According to r2SCAN, the (10-11) surface of Dy₂Fe₁₄Al₃ (R-3m, no. 166) has a surface energy γ of 1.82 J/m².
At the PBEsol level, MgHgS2 (P-4m2) (at 1 GPa) (remark: without LO-TO splitting) shows a top zone-centre optical mode of 359 1/cm.
At the r2SCAN level, YPTe (Pnma, no. 62) shows a theoretical smallest valence-to-conduction band separation at the same k-point of 0.63 eV and a theoretical E_gap with SO coupling of 0.09 eV.
At the HSE06 + spin-orbit coupling level, electron carriers in Hf₂(CN₂)N₂ (P-3m1, no. 164) shows a max. power factor/τ (T = 300 K) of 12 ×10¹⁰ W/(m K² s), a max. power factor/τ (T = 600 K) of 28 ×10¹⁰ W/(m K² s) and a max. power factor/τ (T = 900 K) of 44 ×10¹⁰ W/(m K² s).
At the r²SCAN+U+rVV10 level, RbTlNiBr₄ (P2₁/m, no. 11) shows a Weiss temperature of -15 K.
According to r2SCAN, Y₂ScAlO₆ (P2₁/c, no. 14) has a per-atom electron population of the occupied Y(4d) states of 1.2, a centre of gravity of the occupied Y 4d states with respect to the top of the valence band of -2.36 eV, a per-atom electron population of the occupied Sc(3d) states of 1.2, a centre of gravity of the occupied Sc 3d states with respect to the top of the valence band of -2.39 eV, a per-atom electron population of the occupied Al(3p) states of 0.6 and a centre of gravity of the occupied Al 3p states with respect to the top of the valence band of -3.35 eV.
According to HSE06, ordered SrHf₀.₅Zr₀.₅P₂ (P2/m, no. 10) has a theoretical band gap of 0.00 eV.
At the r²SCAN+rVV10 level, the CaGeN₂(110)/CaO₂(001) interface shows a work of separation of 0.62 J/m², a shortest nearest-neighbor distance across the interface of 2.40 angstrom and a dipole potential step across the interface of 0.22 eV.
At the LDA level, Zr₃BN (R32, no. 155) shows a theoretical band gap of 0.00 eV.
At the r2SCAN level, TaNb2C3 (C2/m) shows a PDOS(E_F) of tantalum 5d orbitals per eV per atom of Ta of 0.35, a PDOS(E_F) of niobium 4d orbitals per eV per atom of Nb of 0.51 and a PDOS(E_F) of carbon 2p orbitals per eV per atom of C of 0.14.
According to HSE06, the Ni_Zn defect in ZnGa₂GeN₄ (I-42m, no. 121) has an ε(+/0) − E_v of 0.60 eV and an E_c − ε(+/0) of 2.39 eV.
At the r2SCAN level, Sc4TiRh5 (P4/mmm) shows a volume-normalized absorption cross section of a small nanosphere in water (400–700 nm) of 18 μm²/μm³ and a volume-normalized absorption cross section of a small nanosphere in water (700–1350 nm) of 6.3 μm²/μm³.